KLi<sub>6</sub>O<sub>6</sub>Zr in No. 166
functional: r²SCAN
orbital-resolved DOS at E<sub>F</sub> for Zr 4d (eV⁻¹ per Zr atom): 0.027
orbital-resolved DOS at E<sub>F</sub> for O 2p (eV⁻¹ per O atom): 0.98

Fe<sub>10</sub>YZr in No. 47
functional: r²SCAN
orbital-resolved DOS at E<sub>F</sub> for Y 4d (eV⁻¹ per Y atom): 0.38
orbital-resolved DOS at E<sub>F</sub> for Zr 4d (eV⁻¹ per Zr atom): 0.41
orbital-resolved DOS at E<sub>F</sub> for Fe 3d (eV⁻¹ per Fe atom): 0.47

Ga<sub>2</sub>Ho<sub>3</sub>Ni<sub>6</sub> in No. 229
functional: r²SCAN
orbital-resolved DOS at E<sub>F</sub> for Ho 5d (eV⁻¹ per Ho atom): 0.68
orbital-resolved DOS at E<sub>F</sub> for Ni 3d (eV⁻¹ per Ni atom): 0.42
orbital-resolved DOS at E<sub>F</sub> for Ga 4s (eV⁻¹ per Ga atom): 0.041
orbital-resolved DOS at E<sub>F</sub> for Ga 4p (eV⁻¹ per Ga atom): 0.61

Pt3In2Ga2 in C2/m
functional: r²SCAN
orbital-resolved DOS at E<sub>F</sub> for Pt 5d (eV⁻¹ per Pt atom): 0.20
orbital-resolved DOS at E<sub>F</sub> for In 5s (eV⁻¹ per In atom): 0.084
orbital-resolved DOS at E<sub>F</sub> for In 5p (eV⁻¹ per In atom): 0.26
orbital-resolved DOS at E<sub>F</sub> for Ga 4s (eV⁻¹ per Ga atom): 0.057
orbital-resolved DOS at E<sub>F</sub> for Ga 4p (eV⁻¹ per Ga atom): 0.25

Rh<sub>5</sub>Ti<sub>4</sub>Y in No. 123
functional: r²SCAN
orbital-resolved DOS at E<sub>F</sub> for Y 4d (eV⁻¹ per Y atom): 0.45
orbital-resolved DOS at E<sub>F</sub> for Ti 3d (eV⁻¹ per Ti atom): 0.99
orbital-resolved DOS at E<sub>F</sub> for Rh 4d (eV⁻¹ per Rh atom): 0.53

FeCoRh in I4mm
functional: r²SCAN
orbital-resolved DOS at E<sub>F</sub> for Fe 3d (eV⁻¹ per Fe atom): 0.26
orbital-resolved DOS at E<sub>F</sub> for Co 3d (eV⁻¹ per Co atom): 0.58
orbital-resolved DOS at E<sub>F</sub> for Rh 4d (eV⁻¹ per Rh atom): 0.51

AgCa<sub>2</sub>CoF<sub>8</sub> in No. 65
functional: r2SCAN+U
orbital-resolved DOS at E<sub>F</sub> for Ag 4d (eV⁻¹ per Ag atom): 0.40
orbital-resolved DOS at E<sub>F</sub> for Ca 3d (eV⁻¹ per Ca atom): 0.004
orbital-resolved DOS at E<sub>F</sub> for Co 3d (eV⁻¹ per Co atom): 0.91
orbital-resolved DOS at E<sub>F</sub> for F 2p (eV⁻¹ per F atom): 0.039

Bi<sub>2</sub>NiPdSr in No. 11
functional: r²SCAN
orbital-resolved DOS at E<sub>F</sub> for Sr 4d (eV⁻¹ per Sr atom): 0.33
orbital-resolved DOS at E<sub>F</sub> for Ni 3d (eV⁻¹ per Ni atom): 0.54
orbital-resolved DOS at E<sub>F</sub> for Pd 4d (eV⁻¹ per Pd atom): 0.33
orbital-resolved DOS at E<sub>F</sub> for Bi 6s (eV⁻¹ per Bi atom): 0.041
orbital-resolved DOS at E<sub>F</sub> for Bi 6p (eV⁻¹ per Bi atom): 0.46

Ca5MgAu6 in Immm
functional: r²SCAN
orbital-resolved DOS at E<sub>F</sub> for Ca 3d (eV⁻¹ per Ca atom): 0.66
orbital-resolved DOS at E<sub>F</sub> for Au 5d (eV⁻¹ per Au atom): 0.044

AlNi<sub>3</sub>Sc<sub>3</sub> in No. 63
functional: r²SCAN
orbital-resolved DOS at E<sub>F</sub> for Sc 3d (eV⁻¹ per Sc atom): 0.58
orbital-resolved DOS at E<sub>F</sub> for Ni 3d (eV⁻¹ per Ni atom): 0.35
orbital-resolved DOS at E<sub>F</sub> for Al 3p (eV⁻¹ per Al atom): 0.49

Au<sub>6</sub>GaGe in No. 2
functional: r²SCAN
orbital-resolved DOS at E<sub>F</sub> for Au 5d (eV⁻¹ per Au atom): 0.098
orbital-resolved DOS at E<sub>F</sub> for Ga 4s (eV⁻¹ per Ga atom): 0.14
orbital-resolved DOS at E<sub>F</sub> for Ga 4p (eV⁻¹ per Ga atom): 0.34
orbital-resolved DOS at E<sub>F</sub> for Ge 4s (eV⁻¹ per Ge atom): 0.086
orbital-resolved DOS at E<sub>F</sub> for Ge 4p (eV⁻¹ per Ge atom): 0.49

Au<sub>6</sub>Ba<sub>2</sub>BiZn in No. 12
functional: r²SCAN
orbital-resolved DOS at E<sub>F</sub> for Ba 5d (eV⁻¹ per Ba atom): 0.43
orbital-resolved DOS at E<sub>F</sub> for Au 5d (eV⁻¹ per Au atom): 0.056
orbital-resolved DOS at E<sub>F</sub> for Zn 3d (eV⁻¹ per Zn atom): 0.008
orbital-resolved DOS at E<sub>F</sub> for Bi 6s (eV⁻¹ per Bi atom): 0.024
orbital-resolved DOS at E<sub>F</sub> for Bi 6p (eV⁻¹ per Bi atom): 0.46

InRu<sub>4</sub>Sc<sub>3</sub> in No. 166
functional: r²SCAN
orbital-resolved DOS at E<sub>F</sub> for Sc 3d (eV⁻¹ per Sc atom): 0.28
orbital-resolved DOS at E<sub>F</sub> for Ru 4d (eV⁻¹ per Ru atom): 0.98
orbital-resolved DOS at E<sub>F</sub> for In 5s (eV⁻¹ per In atom): 0.14
orbital-resolved DOS at E<sub>F</sub> for In 5p (eV⁻¹ per In atom): 0.28

LaScNi2Si2 in P-3m1
functional: r²SCAN
orbital-resolved DOS at E<sub>F</sub> for La 5d (eV⁻¹ per La atom): 0.59
orbital-resolved DOS at E<sub>F</sub> for La 4f (eV⁻¹ per La atom): 0.062
orbital-resolved DOS at E<sub>F</sub> for Sc 3d (eV⁻¹ per Sc atom): 0.26
orbital-resolved DOS at E<sub>F</sub> for Ni 3d (eV⁻¹ per Ni atom): 0.40
orbital-resolved DOS at E<sub>F</sub> for Si 3p (eV⁻¹ per Si atom): 0.29

Au<sub>3</sub>Ca<sub>2</sub>Ga<sub>4</sub>Zn in No. 115
functional: r²SCAN
orbital-resolved DOS at E<sub>F</sub> for Ca 3d (eV⁻¹ per Ca atom): 0.40
orbital-resolved DOS at E<sub>F</sub> for Au 5d (eV⁻¹ per Au atom): 0.11
orbital-resolved DOS at E<sub>F</sub> for Zn 3d (eV⁻¹ per Zn atom): 0.015
orbital-resolved DOS at E<sub>F</sub> for Ga 4s (eV⁻¹ per Ga atom): 0.057
orbital-resolved DOS at E<sub>F</sub> for Ga 4p (eV⁻¹ per Ga atom): 0.54

Ba6Rh2PtAg in R3
functional: r²SCAN
orbital-resolved DOS at E<sub>F</sub> for Ba 5d (eV⁻¹ per Ba atom): 0.70
orbital-resolved DOS at E<sub>F</sub> for Rh 4d (eV⁻¹ per Rh atom): 0.23
orbital-resolved DOS at E<sub>F</sub> for Pt 5d (eV⁻¹ per Pt atom): 0.074
orbital-resolved DOS at E<sub>F</sub> for Ag 4d (eV⁻¹ per Ag atom): 0.017

Ge<sub>3</sub>MgPt<sub>4</sub>Y<sub>2</sub> in No. 115
functional: r²SCAN
orbital-resolved DOS at E<sub>F</sub> for Y 4d (eV⁻¹ per Y atom): 0.75
orbital-resolved DOS at E<sub>F</sub> for Pt 5d (eV⁻¹ per Pt atom): 0.58
orbital-resolved DOS at E<sub>F</sub> for Ge 4s (eV⁻¹ per Ge atom): 0.038
orbital-resolved DOS at E<sub>F</sub> for Ge 4p (eV⁻¹ per Ge atom): 0.51

Mg<sub>3</sub>Pd<sub>5</sub> in No. 55
functional: r²SCAN
orbital-resolved DOS at E<sub>F</sub> for Pd 4d (eV⁻¹ per Pd atom): 0.16

Ba5SrAu5 in C2/m
functional: r²SCAN
orbital-resolved DOS at E<sub>F</sub> for Ba 5d (eV⁻¹ per Ba atom): 0.75
orbital-resolved DOS at E<sub>F</sub> for Sr 4d (eV⁻¹ per Sr atom): 0.43
orbital-resolved DOS at E<sub>F</sub> for Au 5d (eV⁻¹ per Au atom): 0.021

TaRh2Pt6 in P42/mnm
functional: r²SCAN
orbital-resolved DOS at E<sub>F</sub> for Ta 5d (eV⁻¹ per Ta atom): 0.19
orbital-resolved DOS at E<sub>F</sub> for Rh 4d (eV⁻¹ per Rh atom): 1.37
orbital-resolved DOS at E<sub>F</sub> for Pt 5d (eV⁻¹ per Pt atom): 0.83

Fe2Rh3Pd in P4/mmm
functional: r²SCAN
orbital-resolved DOS at E<sub>F</sub> for Fe 3d (eV⁻¹ per Fe atom): 0.25
orbital-resolved DOS at E<sub>F</sub> for Rh 4d (eV⁻¹ per Rh atom): 0.37
orbital-resolved DOS at E<sub>F</sub> for Pd 4d (eV⁻¹ per Pd atom): 0.56

Y3Rh8Pt in R-3m
functional: r²SCAN
orbital-resolved DOS at E<sub>F</sub> for Y 4d (eV⁻¹ per Y atom): 0.29
orbital-resolved DOS at E<sub>F</sub> for Rh 4d (eV⁻¹ per Rh atom): 0.84
orbital-resolved DOS at E<sub>F</sub> for Pt 5d (eV⁻¹ per Pt atom): 0.42

IrRh<sub>5</sub> in No. 123
functional: r²SCAN
orbital-resolved DOS at E<sub>F</sub> for Rh 4d (eV⁻¹ per Rh atom): 1.16
orbital-resolved DOS at E<sub>F</sub> for Ir 5d (eV⁻¹ per Ir atom): 0.97

CuMgRuZn in No. 47
functional: r²SCAN
orbital-resolved DOS at E<sub>F</sub> for Ru 4d (eV⁻¹ per Ru atom): 1.07
orbital-resolved DOS at E<sub>F</sub> for Cu 3d (eV⁻¹ per Cu atom): 0.074
orbital-resolved DOS at E<sub>F</sub> for Zn 3d (eV⁻¹ per Zn atom): 0.016